Mo [P6/mmm] | LDA | conventional cell volume 46.26 Å³ | number of atoms in the cell 3
AuNi5 [P4/mmm] | r²SCAN | conventional cell volume (Z = 1) 70.74 Å³ | volume per atom 11.79 Å³
BaPtZn [Cmcm] | PBEsol | conventional cell volume 300.5 Å³ | number of formula units Z 4
NbMoW [Imma] | vdW-DF2 | conventional cell volume (12 atoms) 221.7 Å³ | volume per atom 18.47 Å³
Fe2Rh4InAl [P4/mmm] | r²SCAN | conventional cell volume 113.0 Å³ | number of formula units Z 1 | volume per atom 14.13 Å³
Mg2S5Sn2Sr [I4/mmm] | PBE | conventional cell volume (20 atoms) 463.6 Å³ | volume per atom 23.18 Å³
Li2MgSiTe4 [I-42m] | OFR2 | conventional cell volume (16 atoms) 471.1 Å³
B8Cr3W3 [P-1] | r²SCAN (remark: doubtful) | conventional cell volume (Z = 1) 127.5 Å³ | volume per atom 9.109 Å³